Simulation summary

Formula & Space group & Case & Theory & Result \\
\hline
Nb2Cr2C3 & C2/m & (31-1) surface & r2SCAN & work function 4.10 eV \\
LiMgHf & P4/nmm & - & r2SCAN & root-mean-square Fermi velocity 5.06 10⁵ m/s; plasma frequency along a 3.99 eV; plasma frequency along b 3.99 eV; plasma frequency along c 2.58 eV \\